Calculated properties

With DFT-r2SCAN, we obtain for Hf2Fe3Si4 [Cmce] a bulk modulus K of 181 GPa.

Calculations on bismuth nickelate [R-3] with r2SCAN+U yield an elastic constant C11 of 219 GPa, an elastic constant C12 of 130 GPa, an elastic constant C13 of 104 GPa, an elastic constant C33 of 166 GPa, an elastic constant C44 of 59.3 GPa and an elastic constant C14 of 1.0 GPa.

Calculations on non-crystalline 93.6TiO2-6.4Sc2O3 (mol%) with r2SCAN+rVV10 (remark: a learned potential made the glass) yield an electronic dielectric constant εel of 5.46 and a static dielectric constant (electronic + ionic) of 29.2.

Calculations on germanium-site gallium in La4Ge2As [I-42d] (1 in 8) with PET-OMat-S (machine-learned potential) yield a substitution energy E_sub of 0.88 eV.

With DFT-r2SCAN, we obtain for La5YMg4 [P4/mmm] a bare plasma frequency ωpl of 2.62 eV, a root-mean-square Fermi velocity of 3.16 ×10⁵ m/s, a ρ·λ of 25.1 ×10⁻¹⁶ Ω m², a smallest principal plasma frequency of 1.41 eV, a Drude plasma energy (maximum over directions) of 3.05 eV and a best-axis ρλ of 18.6 ×10⁻¹⁶ Ω m².

With DFT (LDA), we obtain for the (110) surface of FeCr2Se4 [C2/m] (13.6 Å film) (remark: doubtful: it includes the strain energy of another functional's geometry) a γ_surf of 1.00 J/m2.

With r2SCAN+rVV10 with HSE06 band edges, we obtain for oxygen-site chlorine in beta-tellurium dioxide (site 8c at 0.21 0.08 0.67) a trap level Et − Ev (+/-) of 2.65 eV and a trap depth Ec − Et (+/-) of 0.64 eV.

Calculations on Ca4Al6PoO12 [I-43m] with r2SCAN shifted to the HSE06 gap + spin-orbit coupling yield a threshold energy for direct absorption of 10 per micrometer of 4.24 eV, a coefficient of direct absorption for 589 nm light of 0.00 per μm and a maximum theoretical PV efficiency for a 0.5-micrometer-thick absorber (direct absorption only) of 2.7 %.

Calculations on CaGaPb [P63/mmc] with DFT-PBEsol yield a D_calc of 6.774 g/cc, a mean nearest-neighbor separation of 2.918 Å, a lattice parameter a of 4.564 Å, a length of lattice vector c of 17.23 Å and a mean distance between the lead site and the 3 closest atoms of 2.820 Å.

With DFT-r2SCAN, we obtain for Sr2RuH6 [Fm-3m] (remark: without LO-TO splitting) a highest-frequency Γ mode without LO–TO splitting of 1786 cm⁻¹.

Calculations on GdTaON2 [Pna21] with DFT-r2SCAN yield a formation energy from the elements of -2.19 eV/atom.

With DFT-r2SCAN, we obtain for KTl2NpF8 [I-4m2] an electron effective mass mn* (density of states) of 9.2 m₀, an effective density of states in the conduction band at room temperature of 7e+20 cm⁻³, a spacing of the two lowest conduction bands in the spin channel of the CBM of 0.34 eV, an energy of the opposite-spin conduction band minimum above the CBM of 1.41 eV, a hole effective mass mp* of 4.1 m₀ and a valence-band density-of-states effective mass of 3.7 m₀.

Calculations on LuCrB4 [Pbam] with DFT-r2SCAN yield a ρλ along the worst axis of 310 ×10⁻¹⁶ Ω m².

Calculations on YPt4CuAl2 [R-3m] with DFT-r2SCAN yield a reflectivity for light of wavelength 450 nm of 53 %, a reflectivity for light of wavelength 550 nm of 65 %, a reflectivity for light of wavelength 633 nm of 66 % and a reflectivity for light of wavelength 650 nm of 67 %.

Calculations on RbMoO(PO4)Cl [P4/nmm] with r2SCAN+U yield a Mo quadrupolar coupling constant CQ (absolute value) of 4.80 MHz, a highest Mo NQR frequency of 1.44 MHz, an EFG tensor eigenvalue Vzz for P of 1.05 ×10²¹ V/m², a phosphorus electric field gradient (EFG) asymmetry parameter of 0.01, an EFG tensor eigenvalue Vzz for Cl of 4.41 ×10²¹ V/m² and a chlorine electric field gradient (EFG) asymmetry parameter of 0.00.

With rVV10, we obtain for sulfur-site arsenic in InHS [P-1] (1 in 8) a substitution energy E_sub of 2.00 eV.

Calculations on La4Ge2SSe [Imma] (Imma order with 62% unlike pairs) with DFT-HSE06 (remark: doubtful: it includes the strain energy of another functional's geometry) yield a ΔE relative to the P2/m configuration of -8.451 meV atom⁻¹.

Calculations on K on Ba's site in cubic BaZrO3 [Pm-3m] (in the growth that favours it most) with r2SCAN with HSE06 band edges (remark: further charges may be stable) yield a defect formation energy E^f for a mid-gap Fermi level of -0.70 eV.

With DFT-r2SCAN, we obtain for BaCu2CrS4 [I222] a maximum sphere-projected spin moment of 1.96 μB.

With DFT-r2SCAN, we obtain for MnNi4Ge6 [I-42m] a near-Fermi-level density of states (DOS, window half-width ≈ 0.4 eV) of 0.438 states/eV per atom, a spin polarisation in the vicinity of the Fermi level of -11.50 %, a Hill shear modulus of 37.38 GPa, an E_VRH of 101.5 GPa, an elastic tensor component C11 of 163.3 GPa and an elastic tensor component C12 of 119.2 GPa.

With r2SCAN+U, we obtain for manganese sulfate [F-43m] a formation energy from the elements of -1.74 eV/atom. In experiments on MnSO4 (Cmcm), the formation enthalpy is -254.6 kcal/mol (298 K, evaluated from literature data).

With DFT-r2SCAN, we obtain for HZO(100) [P21/c] (terminated by O over Hf, from the bulk band edges) a CBM depth below vacuum of 2.64 eV.

Calculations on SrTa4O11 [P6322] with DFT-r2SCAN yield a shear modulus of 36.7 GPa, a Young's modulus of 103 GPa, a Poisson ratio of 0.41, a D_calc of 7.81 g/cc, a bulk modulus of 187 GPa and a universal elastic anisotropy (AU) of 34.

Calculations on indium telluride chloride [P21/c] with r2SCAN+rVV10 yield an elastic constant C46 of -1.8 GPa.

Calculations on lead-tin yellow type I [P42/mbc] (at 300 K) with DFT-r2SCAN yield a median mean free path (MFP) of heat-conducting phonons of 52 nm, a median vg of heat-carrying phonons of 1.8 km/s and a median τph (heat carriers) of 27 ps.

With DFT-r2SCAN, we obtain for CaNi6Ga6 [Immm] a color coordinate L* of 80, a redness (a*) of 5, a b* (CIELAB color) of 10 and a C* of 11.

Calculations on Y2AlGaN4 [C2/m] with PET-MAD-S 1.6 (machine-learned potential) yield a formation energy from the elements of -1.26 eV/atom.

Calculations on zirconium-site scandium next to zirconium-site silicon in monoclinic zirconia [P21/c] with DFT-r2SCAN yield a trap level Et − Ev (0/-) of 0.38 eV.

With r2SCAN+rVV10, we obtain for cubic SrS (100) on half-Heusler LiAlGe (110), coincidence cell 2 a work per unit area to separate the interface into two free surfaces of 0.496 J/m2, a d_min (film–substrate) of 2.44 Å and an interfacial dipole shift of -1.27 eV.

With DFT-r2SCAN, we obtain for LiLa2OsO6 [P21/c] a vibrational free energy F_vib at T = 50 K of 59 meV atom⁻¹, a vibrational free energy F_vib at T = 100 K of 57 meV atom⁻¹, a vibrational free energy F_vib at T = 200 K of 46 meV atom⁻¹, a vibrational free energy F_vib at T = 298 K of 28 meV atom⁻¹, a vibrational free energy F_vib at T = 600 K of -67 meV atom⁻¹ and a vibrational free energy F_vib at T = 1000 K of -250 meV atom⁻¹.

Calculations on Rh4ZnIn3 [P4/mmm] with DFT-r2SCAN yield an ε″ (interband, 3 eV) of 9.9 and an ε″ (interband, 5 eV) of 7.6.

With DFT-r2SCAN, we obtain for Ba2Zn4Ga3Ge [P-4m2] a real part of the dielectric function at 633 nm of -1.3 and an ε″(633 nm) of 17.